At the DFT-r2SCAN level, C1 N1 O1 Tl1 (Ima2) shows a magnetic moment per formula unit of 0.00 μB. At the DFT-HSE06 level, FeCo2Ge (P4/mmm) shows a total magnetic moment per formula unit of 6.01 μB.